DFT results

When Bi5O9Sr [P1] is calculated with r2SCAN+rVV10, the theoretical density is 8.33 g/cc, the E_hull (compound itself excluded from the hull) is 95 meV atom⁻¹ and the E_coh per atom is 4.18 eV/atom. When amorphous Co0.82Si0.06B0.12 is calculated with DFT (r2SCAN) (remark: a learned potential made the glass), the density (d) is 8.298 g/cc, the average atomic coordination is 12.175, the bond length averaged over all bonds is 2.438 Å and the formation energy per atom (E_form) is 0.027 eV/atom. When Mn2Nb [Fd-3m] is calculated with r2SCAN+rVV10, the theoretical density is 8.01 g/cc, the E_hull (compound itself excluded from the hull) is 55 meV atom⁻¹, the E_coh per atom is 4.58 eV/atom and the D(E_F) is 0.91 per eV per atom. We ran DFT (r2SCAN) on amorphous Zr0.54Ca0.46 (remark: a learned potential made the glass; the alloy has partly unmixed) and found that its mass per unit volume is 3.51 g/cc. When BaCo4N2 [C2/m] is calculated with DFT (r2SCAN), the theoretical density is 6.88 g/cc, the E_hull (compound itself excluded from the hull) is 81 meV atom⁻¹, the E_coh per atom is 4.57 eV/atom and the D(E_F) is 0.59 per eV per atom. We ran r2SCAN+rVV10 on pyrochlore Hg2O7Ta2 and found that its theoretical density is 10.17 g/cc, its E_hull (compound itself excluded from the hull) is -27 meV atom⁻¹ and its E_coh per atom is 5.63 eV/atom. We ran DFT (r2SCAN) on Au4S3Tl2 [Pmmn] and found that its theoretical density is 9.69 g/cc, its E_hull (compound itself excluded from the hull) is -49 meV atom⁻¹ and its E_coh per atom is 3.28 eV/atom. We ran DFT (r2SCAN) on SiV2 [I4/mcm] and found that its theoretical density is 5.49 g/cc, its E_hull (compound itself excluded from the hull) is 112 meV atom⁻¹, its E_coh per atom is 5.14 eV/atom and its D(E_F) is 0.82 per eV per atom. When SiV2 (phase not stated) is measured, the density is 5.48 g/cm³ (288 to 298 K). We ran DFT (r2SCAN) on SnV2O7 [Pa-3] and found that its theoretical density is 3.27 g/cc, its E_hull (compound itself excluded from the hull) is -2 meV atom⁻¹ and its E_coh per atom is 5.54 eV/atom. We ran DFT (r2SCAN) on Cu2O5Zr [Fdd2] and found that its theoretical density is 5.55 g/cc, its E_hull (compound itself excluded from the hull) is 109 meV atom⁻¹ and its E_coh per atom is 5.15 eV/atom. We ran DFT (r2SCAN) on Si5Sn [P3m1] and found that its theoretical density is 3.34 g/cc, its E_hull (compound itself excluded from the hull) is 54 meV atom⁻¹, its E_coh per atom is 4.38 eV/atom and its D(E_F) is 0.09 per eV per atom. When ScInTe3 [R3m] is calculated with DFT (r2SCAN), the theoretical density is 5.29 g/cc, the E_hull (compound itself excluded from the hull) is 10 meV atom⁻¹ and the E_coh per atom is 3.58 eV/atom. We ran DFT (r2SCAN) on F15Hf3Nd [R3m] and found that its theoretical density is 6.05 g/cc and its E_hull (compound itself excluded from the hull) is 16 meV atom⁻¹. We ran r2SCAN+rVV10 on amorphous Si76Zr24 oxide (remark: a learned potential made the glass; the cells have voids) and found that its mass per unit volume is 2.84 g/cc. We ran DFT (r2SCAN) on Ti29N30 [P4/m] and found that its theoretical density is 5.31 g/cc, its E_coh per atom is 6.66 eV/atom and its D(E_F) is 0.35 per eV per atom. We ran DFT (r2SCAN) on Ge3Hf2Mn3Sc [Amm2] and found that its theoretical density is 8.605 g/cc, its average nearest-neighbour interatomic distance is 2.632 Å, its a-axis length is 3.776 Å, its b-axis length is 11.82 Å, its unit cell dimension c is 6.785 Å and its Sc–neighbour distance averaged over the 15 closest atoms is 3.106 Å. We ran r2SCAN+rVV10 on Bi5Ga2Ge3 [P1] and found that its theoretical density is 7.98 g/cc, its E_hull (compound itself excluded from the hull) is 62 meV atom⁻¹, its E_coh per atom is 3.04 eV/atom and its D(E_F) is 0.18 per eV per atom. When CrO6PtY [P-31c] is calculated with DFT (r2SCAN), the theoretical density is 6.69 g/cc. We ran DFT (r2SCAN) on FeV5W2 [I4/mmm] and found that its theoretical density is 10.3 g/cc. We ran DFT (r2SCAN) on AlCuN2Ti4 [P-6m2] and found that its theoretical density is 5.06 g/cc. When amorphous Si23Ge13Te35Se29 is calculated with r2SCAN+rVV10 (remark: a learned potential made the glass), the density (d) is 4.160 g/cc, the modulus of elasticity in tension is 16.245 GPa, the average atomic coordination is 2.703, the bond length averaged over all bonds is 2.469 Å and the formation energy per atom (E_form) is -0.138 eV/atom. We ran DFT (r2SCAN) on Rh3Zn4 [I4/mmm] and found that its theoretical density is 10.13 g/cc, its E_hull (compound itself excluded from the hull) is 41 meV atom⁻¹, its E_coh per atom is 3.58 eV/atom and its D(E_F) is 0.43 per eV per atom. We ran DFT (r2SCAN) on NaO15Sr8Ta3 [P3] and found that its theoretical density is 5.84 g/cc and its E_coh per atom is 6.04 eV/atom. When Cu2Sb2Sr [P4/nmm] is calculated with DFT (r2SCAN), the theoretical density is 6.79 g/cc, the E_hull (compound itself excluded from the hull) is -2 meV atom⁻¹, the E_coh per atom is 3.44 eV/atom and the D(E_F) is 0.29 per eV per atom.